Computed values

Ag<sub>2</sub>AlGaSe<sub>4</sub> (silver aluminum gallium selenide) [I-4, tetragonal] / PET-OMAD-S (machine-learned potential) / shear modulus (Hill average) 13.98 GPa / Young's modulus (Hill average) 38.83 GPa / elastic constant C11 74.01 GPa / elastic constant C12 53.81 GPa / elastic constant C13 50.11 GPa / elastic constant C33 67.20 GPa
Pd<sub>12</sub>Sn<sub>3</sub>Sb (palladium tin antimonide) [P4/mmm, tetragonal] / r²SCAN / field gradient Vzz (Sb) 1.80 ×10²¹ V/m² / field gradient's asymmetry (Sb) 0.00 / quadrupole coupling size (Sb) 23.6 MHz / highest NQR line (Sb) 7.08 MHz
ZrNbV<sub>2</sub>Ge<sub>2</sub> (zirconium niobium vanadium germanide) [P4mm, tetragonal] / r²SCAN (remark: metallic, and in good metals electrons carry most of the heat) / electronic thermal conductivity by Wiedemann Franz at 300 K (PBEsol) 29 W/(m K) / bulk over shear modulus 2.13 / longitudinal sound speed 5.85 km/s / transverse sound speed 3.15 km/s / mean sound speed 3.52 km/s / Debye temperature 414 K / minimum lattice thermal conductivity 1.1 W/(m K)
orthorhombic Ni<sub>3</sub>Sb, (010)-oriented surface, NiSb-terminated, with 2 Ni beneath / r²SCAN / work function 4.49 eV
NiIr2 [C2/m] / r²SCAN / bulk modulus 306 GPa
β-Si<sub>3</sub>N<sub>4</sub>, Ti<sub>Si</sub>–Al<sub>Si</sub> center / HSE06 / net spin moment (charge 0) 1 μB / net spin moment (charge -1) 0 μB / net spin moment (charge -2) 1 μB
LaBi<sub>5</sub>O<sub>9</sub> (lanthanum bismuth oxide) [Cm, monoclinic] / r²SCAN+rVV10 / energy above hull 76 meV/atom / cohesive energy 4.53 eV/atom / density 8.96 g/cm³ / formation energy with spin-orbit coupling -1.547 eV/atom
MoS<sub>1.5</sub>Te<sub>0.5</sub> [P6<sub>3</sub>/mmc, hexagonal], chemically disordered alloy / HSE06 / calculated band gap with spin-orbit coupling 1.42 eV / least direct gap at the points calculated 2.51 eV / calculated gap bowing 0.02 eV
Sn<sub>2</sub>O(SO<sub>4</sub>) [P-42<sub>1</sub>c, tetragonal] / HSE06 / calculated least direct gap 4.59 eV / calculated band gap with spin-orbit coupling 4.56 eV / calculated least direct gap with spin-orbit coupling 4.56 eV
CsNbCl6 [C2/c] / r²SCAN+rVV10 / volume 28.1 Å³ per atom
Na<sub>2</sub>CO<sub>3</sub> [P6<sub>3</sub>/mcm, hexagonal] / HSE06+BSE / binding energy of the lowest direct exciton 3.488 eV / refractive index at 589 nm with excitons 1.610; vs lab value: Na2CO3 (phase not stated): refractive index = 1.535 (single value)
Y-Cu-Ni compound Y<sub>3</sub>CuNi<sub>2</sub> [P4/mmm, tetragonal] / HSE06 / lowest optical phonon at the zone centre (negative if imaginary) 55.27 cm⁻¹